With DFT-r2SCAN, we obtain for YbAs2O6 in P-31m, trigonal a net magnetization of 0.00 Bohr magnetons per atom. Calculations on Na2Ga2SeTe3 in C2, monoclinic with r2SCAN+D3(BJ)+SOC yield an orientationally averaged effective hole mass (harmonic average) of 0.410 m_0. Calculations on glassy Hf0.46Zr0.36Al0.18O1.56N0.233 with r2SCAN+rVV10 (remark: a learned potential made the glass; this method failed its lab check; its conductivities tend to be low) yield an Allen-Feldman thermal conductivity at 300 K of 0.862 W m-1 K-1 and a thermal diffusivity α at 300 K of 0.345 mm²/s. With DFT-r2SCAN, we obtain for Ba3YRhO6 in R-3c, rhombohedral an electric field gradient (EFG) Vzz at barium nuclei of 11.8 ×10²¹ V/m², an EFG asymmetry parameter η at the Ba site of 0.45, a magnitude of e²qQ/h at the Ba site of 67.2 MHz, a highest zero-field quadrupole resonance frequency of the Ba nuclei of 34.7 MHz, an electric field gradient (EFG) Vzz at yttrium nuclei of -16.4 ×10²¹ V/m² and an EFG asymmetry parameter η at the Y site of 0.00. Calculations on orthorhombic perovskite NdScO3 with Boltzmann equation in the hybrid HSE06 yield an off-diagonal fraction κOD/κL at 300 K from phonon Boltzmann transport at the HSE06 level of 8.26 %, a highest-to-lowest directional ratio of lattice thermal conductivity κl at 300 K obtained by solving the BTE with HSE06 of 1.16, a lattice thermal conductivity along the least conductive direction at 300 K (BTE, HSE06) of 4.75 W m-1 K-1, an average phonon broadening relative to mode frequency at 300 K from the BTE with the HSE06 hybrid functional of 2.59 %, an orientationally averaged κph at T = 300 K from the BTE with HSE06 force constants of 5.01 W m-1 K-1 and an isotropically averaged κph for 20 nm grains at 300 K at the HSE06 level of 2.02 W m-1 K-1. With DFT-r2SCAN, we obtain for LaPd4As2 in P42/mnm, tetragonal a number of electrons in occupied 5d states per La atom of 2.1, a band center ε_5d − EF of occupied La states of -3.00 eV, a number of electrons in occupied 4f states per La atom of 0.2, a band center ε_4f − EF of occupied La states of -2.02 eV, a number of electrons in occupied 4d states per Pd atom of 9.3 and a band center ε_4d − EF of occupied Pd states of -3.09 eV. Calculations on PrPd2Ga in Pnma, orthorhombic with DFT-r2SCAN yield a compression modulus of 107 GPa. Calculations on Al3Ga2PAs4 in Imm2, orthorhombic (pressurized to 2 GPa) with DFT-HSE06 yield a V/N of 21.9 A^3/atom. Calculations on Zn2VO4 in Imma with r2SCAN+U yield a shear modulus of 63 GPa and a Young's modulus E of 168 GPa. Calculations on Na2Np2O7 in P21/c, monoclinic with DFT-r2SCAN yield a calculated Eg of 1.11 eV. With DFT-r2SCAN, we obtain for α-Sn (600 K) a size of cubic forces relative to harmonic forces in per cent for classical thermal motion of 25, a percentage share of four-phonon interactions in the scattering of heat-conducting phonons of 31 and a Wigner coherence term as a percentage of total κL of 1. With DFT-HSE06, we obtain for LaAlSe2 in Cm, monoclinic (pressurized to 6 GPa) a longest Al bond length in the first coordination shell of 2.579 Å and a ΔV/V0 of -8.209 %. Calculations on luzonite-type InGa3As4 with r2SCAN+rVV10 yield a compression modulus of 70 GPa. Calculations on HgGeI4 in C2/m, monoclinic with r2SCAN+rVV10 yield an electric field gradient (EFG) Vzz at germanium nuclei of 0.60 ×10²¹ V/m², an EFG asymmetry parameter η at the Ge site of 0.10, a magnitude of e²qQ/h at the Ge site of 2.86 MHz and a highest zero-field quadrupole resonance frequency of the Ge nuclei of 0.477 MHz. Calculations on La6IrO12 in R-3, rhombohedral with DFT-r2SCAN yield an E_f of -3.13 eV per atom. With DFT-r2SCAN, we obtain for TiVRh6 in P4/mmm a Ti 3d contribution to N(EF) in states per eV per Ti atom of 0.31, a V 3d contribution to N(EF) in states per eV per V atom of 0.59 and a Rh 4d contribution to N(EF) in states per eV per Rh atom of 0.52. Calculations on AgBiO(SeO4) in C2/c, monoclinic with DFT-r2SCAN yield an electric field gradient (EFG) Vzz at silver nuclei of -15.0 ×10²¹ V/m², an EFG asymmetry parameter η at the Ag site of 0.42, an electric field gradient (EFG) Vzz at bismuth nuclei of -77.9 ×10²¹ V/m², an EFG asymmetry parameter η at the Bi site of 0.09, a magnitude of e²qQ/h at the Bi site of 795 MHz and a highest zero-field quadrupole resonance frequency of the Bi nuclei of 132 MHz. Calculations on Rh3Ir3Pt in R-3 with DFT-r2SCAN yield a calculated Eg of 0.00 eV. Calculations on ScIn2S4 in Imma (at 300 K) with DFT-r2SCAN yield a phonon frequency below which 50% of the heat is carried of 36 1/cm and a phonon frequency below which 90% of the heat is carried of 155 1/cm. Calculations on MgAu2In in Fm-3m, cubic with DFT-r2SCAN yield an interband imaginary permittivity ε″ at 0.5 eV of 27, an interband imaginary permittivity ε″ at 0.75 eV of 46, an interband imaginary permittivity ε″ at 1 eV of 32, an interband imaginary permittivity ε″ at 1.25 eV of 40, an interband imaginary permittivity ε″ at 1.5 eV of 39 and an interband imaginary permittivity ε″ at 2 eV of 18. With DFT-r2SCAN, we obtain for TaCo2B2 in I4/mmm, tetragonal a compression modulus of 316 GPa. With DFT-HSE06, we obtain for Ca3Y3MnS8 in R-3m, rhombohedral a calculated Eg of 0.00 eV. With DFT-r2SCAN, we obtain for Ca2Pd5P2 in P4/mmm, tetragonal a DOS at EF of 0.24 per eV per atom. With DFT-HSE06, we obtain for YInTe2 in R-3m, rhombohedral a calculated minimum direct energy gap of 1.24 eV, a bandgap calculated with spin–orbit coupling (SOC) of 0.16 eV and a calculated smallest direct gap including spin–orbit coupling (SOC) of 1.14 eV.